* SrMg3SiN4 (P42/m, No. 84), gap: HSE06, wavelength: 193, period: 100, width: 30, height: 150: r2SCAN with the gap of HSE06, with independent particles film n at 193 nm 2.30, extinction coefficient k of the film at 193 nm 1.03